First-principles data

Q: What does r2SCAN give for tetragonal Y5 Zn3 (#123)?
A: The resistivity–mean free path product along the worst axis is 55.8 ×10⁻¹⁶ Ω m².

Q: What does r2SCAN give for monoclinic Ca2 Ge2 Ni3 (#12)?
A: The resistivity–mean free path product along the worst axis is 111 ×10⁻¹⁶ Ω m².

Q: What does r2SCAN give for orthorhombic Ca2 Ge2 Ni2 Rh1 (#51)?
A: The resistivity–mean free path product along the worst axis is 70.0 ×10⁻¹⁶ Ω m².

Task: estimate the r2SCAN result for rhombohedral Al3 Pt1 Y2 (#166).
Answer: resistivity–mean free path product along the worst axis 17.1 ×10⁻¹⁶ Ω m²

Task: estimate the r2SCAN+rVV10 result for monoclinic S8 Ti5 (#8).
Answer: resistivity–mean free path product along the worst axis 647 ×10⁻¹⁶ Ω m²

Task: estimate the r2SCAN result for orthorhombic Al1 Dy2 Ni2 (#71).
Answer: resistivity–mean free path product along the worst axis 25.0 ×10⁻¹⁶ Ω m²

Task: estimate the r2SCAN result for orthorhombic Cu1 La1 Ni1 (#51).
Answer: resistivity–mean free path product along the worst axis 22.0 ×10⁻¹⁶ Ω m²

Q: What does r2SCAN give for monoclinic Ir2 La8 Pt3 (#12)?
A: The resistivity–mean free path product along the worst axis is 31.2 ×10⁻¹⁶ Ω m².

Task: estimate the r2SCAN result for hexagonal C1 Sb3 Ti5 (#193).
Answer: resistivity–mean free path product along the worst axis 27.5 ×10⁻¹⁶ Ω m²

Q: What does r2SCAN give for orthorhombic Ag5 Mg1 (#65)?
A: The resistivity–mean free path product along the worst axis is 10.0 ×10⁻¹⁶ Ω m².

Q: What does r2SCAN give for monoclinic Co1 Cu1 La1 (#14)?
A: The resistivity–mean free path product along the worst axis is 29.0 ×10⁻¹⁶ Ω m².

Q: What does r2SCAN give for tetragonal Ca1 N1 Rh1 (#123)?
A: The resistivity–mean free path product along the worst axis is 47.8 ×10⁻¹⁶ Ω m².

Q: What does r2SCAN give for orthorhombic Ca6 Sn1 Zn2 (#71)?
A: The resistivity–mean free path product along the worst axis is 54.1 ×10⁻¹⁶ Ω m².

Q: What does r2SCAN give for Rh2Ti4S9 (P-3c1)?
A: The resistivity–mean free path product along the worst axis is 106 ×10⁻¹⁶ Ω m².

Task: estimate the r2SCAN result for Fe4CoPtSi2 (P-4m2).
Answer: resistivity–mean free path product along the worst axis 15.9 ×10⁻¹⁶ Ω m² and degree of spin polarization of the current 100 %

Task: estimate the r2SCAN result for LaNiRhSbP (P4/nmm).
Answer: resistivity–mean free path product along the worst axis 26.7 ×10⁻¹⁶ Ω m²

Q: What does r2SCAN give for orthorhombic Mg1 Ni2 Y2 (#71)?
A: The resistivity–mean free path product along the worst axis is 20.2 ×10⁻¹⁶ Ω m².

Task: estimate the r2SCAN result for tetragonal Ag1 Al2 Cu2 (#127).
Answer: resistivity–mean free path product along the worst axis 16.1 ×10⁻¹⁶ Ω m²

Task: estimate the r2SCAN result for monoclinic La3 Mg7 Rh4 (#12).
Answer: resistivity–mean free path product along the worst axis 31.6 ×10⁻¹⁶ Ω m²

Q: What does r2SCAN give for tetragonal Al1 Cu5 Ga2 (#139)?
A: The resistivity–mean free path product along the worst axis is 10.2 ×10⁻¹⁶ Ω m².

Q: What does r2SCAN give for tetragonal Cs2 O7 Pa2 Rb1 (#139)?
A: The resistivity–mean free path product along the worst axis is 175 ×10⁻¹⁶ Ω m².

Task: estimate the r2SCAN result for Pt5Zn4Ga (P4/mmm).
Answer: resistivity–mean free path product along the worst axis 13.7 ×10⁻¹⁶ Ω m²

Q: What does r2SCAN give for tetragonal Ba3 Mg2 Sr1 (#99)?
A: The resistivity–mean free path product along the worst axis is 166 ×10⁻¹⁶ Ω m².

Q: What does r2SCAN give for tetragonal Al2 Fe1 Ti2 (#141)?
A: The resistivity–mean free path product along the worst axis is 122 ×10⁻¹⁶ Ω m² and the degree of spin polarization of the current is -48 %.